Calculations on Na2Al2GeSb [P4mm] with r2SCAN meta-GGA yield an optical transmission window width above the lowest-energy plasmon of 0.00 eV, a hyperbolic bandwidth of 0.50 eV, a chroma C* of 14, a CIE L* of 67, an a* (redness/greenness) of -8 and a CIE b* of -11.